Simulation summary

HfTaN3 (No. 161) / hybrid DFT (HSE06) / calculated lowest direct bandgap 2.76 eV / calculated SOC-corrected band gap 2.72 eV
Cs4Au2AsP (Amm2), -1.6% uniaxial strain along [100] / GLLB-SC (remark: doubtful) / electron effective mass m* 0.47 m₀
B6C (No. 166), at 600 K / DFT (r2SCAN) / phonon frequency at 50% of cumulative κ_lat (grain size 100 nm) 256 cm-1 / phonon frequency at 90% of cumulative κ_lat (grain size 100 nm) 536 cm-1
Ba2Ag2SbAs (No. 187) / r²SCAN+rVV10 / shortest Ag–As distance 2.73 angstrom / shortest Ag–Sb distance 2.73 angstrom / shortest Ba–As distance 3.49 angstrom
Ga3AsSe3 (Cm) / r²SCAN+rVV10 shifted to the HSE06 gap / refractive index for 589 nm light polarised at an angle of 12° to the a-axis 3.06 / refractive index nb at 589 nm 3.07 / RI at 589 nm (22° from the c axis) 3.13
ferroelectric cesium dihydrogen phosphate / DFT (r2SCAN) / mean Bader atomic volume of cesium 36.4 Å^3 / mean Bader atomic volume of hydrogen 1.2 Å^3 / mean Bader atomic volume of phosphorus 2.9 Å^3 / mean Bader atomic volume of oxygen 18.6 Å^3
Sr2BiRhO6 (No. 12) / DFT (r2SCAN) / effective electron mass at 3° to the [10−1] direction 1.0 m₀ / effective electron mass in the b direction 1.1 m₀ / electron effective mass in a direction tilted 23 degrees from the perpendicular to the ab plane 3.0 m₀
Sr2Pt3Si5 (No. 72) / DFT (r2SCAN) / interband imaginary permittivity ε″ at 0.5 eV 86 / interband imaginary permittivity ε″ at 0.75 eV 49 / interband imaginary permittivity ε″ at 1 eV 35 / interband imaginary permittivity ε″ at 1.25 eV 25 / interband imaginary permittivity ε″ at 1.5 eV 17 / interband imaginary permittivity ε″ at 2 eV 14
CsLuGeS3 (No. 11) / r²SCAN+rVV10 / E above hull 35 meV/atom / cohesive energy Ec 4.65 eV per atom / mass per unit volume 4.68 g/cm3
HfPb2GeO8 (Immm) / DFT (PBEsol) / calculated minimum direct energy gap 0.273 eV
HfPd2Au6 (No. 12) / DFT (r2SCAN) / single-crystal elastic constant C46 -1.9 GPa
α-V3S, at 300 K / DFT (r2SCAN) / cutoff frequency for 50% of the phonon heat transport 80 cm-1 / cutoff frequency for 90% of the phonon heat transport 177 cm-1
SrPb2Bi (No. 123), -0.8% biaxial strain in the (110) plane / DFT (r2SCAN) / lowest q = 0 optical phonon frequency ν_opt (minus sign if imaginary) 10.42 cm-1
MgCoRuSn (No. 216) / DFT (r2SCAN) / partial DOS of Co 3d states at EF per eV and Co atom 0.32 / partial DOS of Ru 4d states at EF per eV and Ru atom 0.44 / partial DOS of Sn 5s states at EF per eV and Sn atom 0.024 / partial DOS of Sn 5p states at EF per eV and Sn atom 0.20
LiVO3 (R-3) / DFT (r2SCAN) / shear modulus μ 56 GPa / elastic modulus 141 GPa
cesium dichlorobromide (CsBrCl2) (No. 166) / DFT (PBEsol) / static relative permittivity 8.2
Ti3NiZn2 (P4/mmm) / DFT (r2SCAN) / partial DOS of Ti 3d states at EF per eV and Ti atom 0.56 / partial DOS of Ni 3d states at EF per eV and Ni atom 0.57 / partial DOS of Zn 3d states at EF per eV and Zn atom 0.006
c-indium oxide, W on the In site (W_{In}), site 24d at 0.28 0 0.25 / DD-RSH-CAM / zero-phonon line for hole capture in charge state +2 2.85 eV / lattice reorganization energy λ (h⁺ capture, initial q = +2) 1.07 eV / ⟨ħω⟩ (h⁺ capture, initial q = +2) 77 meV / lower-bound Huang-Rhys factor for capture of a hole by the defect with charge +2 13.9 / classical hole capture barrier from the configuration coordinate diagram (initial charge +2) 0.74 eV / PL peak position for radiative hole capture by the +2 charge state 1.78 eV
Fe2PdS4 (No. 2) / r²SCAN+rVV10 / mass per unit volume 3.85 g/cm3 / E_hull (compound itself excluded from the hull) 90 meV/atom / cohesive energy Ec 4.24 eV per atom
K3AgMn2Br8 (P-3m1) / r²SCAN+U+rVV10 / magnetization M 0.00 μ_B/atom
ZrPdAuGa (No. 216) / DFT (r2SCAN) / interband imaginary permittivity ε″ at 0.5 eV 15 / interband imaginary permittivity ε″ at 0.75 eV 25 / interband imaginary permittivity ε″ at 1 eV 28 / interband imaginary permittivity ε″ at 1.25 eV 23 / interband imaginary permittivity ε″ at 1.5 eV 23 / interband imaginary permittivity ε″ at 2 eV 16
ordered Sb2Se1.5S1.5 (No. 26), F on the Se site (F_{Se}), site 2a at 0 0.05 0.69, in the growth that favours it most / r²SCAN+rVV10 with HSE06 band edges / ΔEf(q = +1) with the Fermi energy at the VBM -0.34 eV / ΔEf(q = -1) with the Fermi energy at the VBM 2.21 eV
AgIrSbO6 (No. 163) / DFT (r2SCAN) / EFG Vzz (O) -8.44 ×10²¹ V/m² / EFG asymmetry parameter η at the O site 0.54 / modulus of the oxygen nuclear quadrupole coupling e²Qq/h 5.23 MHz / max. NQR freq. (O) 1.49 MHz
LiBaPuO5 (No. 15) / r²SCAN+U / mean Bader atomic volume of lithium 3.5 Å^3 / mean Bader atomic volume of barium 25.6 Å^3 / mean Bader atomic volume of plutonium 13.0 Å^3 / mean Bader atomic volume of oxygen 17.0 Å^3